First-principles data

BaAuSF [Cmme]; r²SCAN; electron Frohlich coupling 2.20; electron polaron binding 61 meV; electron polaron mass 0.97 m_e; hole Frohlich coupling 2.03; hole polaron binding 56 meV; hole polaron mass 0.75 m_e
Sr3CdIrO6 [R-3c], (12-32) face; r²SCAN; work function 3.11 eV